Simulation summary

| compound | space group | method | result |
|---|---|---|---|
| Ca3Be4P4F2 | I4/mmm | DFT (r2SCAN) | volume of the conventional unit cell 391.0 Å³; number of atoms in the cell 26 |
| tetragonal GaSnTaO6 | P4_2nm | DFT (LDA) | conventional cell volume 197.8 Å³; number of atoms in the cell 18; volume per atom 10.99 Å³ |
| LaScCu2O4 | P-3m1 | SevenNet-l3i5 (machine-learned potential) | cell volume V (8 atoms) 126.7 Å³ |
| triclinic V4TlO8 | P1 | PBE+U | volume of the unit cell (26 atoms) 313.3 Å³; volume per atom 12.05 Å³ |